DFT results

Crystal, Space group, Functional, Calculated bandgap energy [eV]
RbCa(NH2)3, C2/c, r2SCAN meta-GGA, 2.59
InNbO4, Cmcm, M05-2X, 8.13